Computed values

Formula, Space group, Method, Result
carlinite (thallous sulfide), -, r2SCAN+rVV10, electron eff. mass (ab plane) 0.65 m0; effective mass of electrons along the crystallographic c axis 0.59 m0
Mg2CoI6, P-31m, r2SCAN+U+rVV10, electron eff. mass (ab plane) 5.2 m0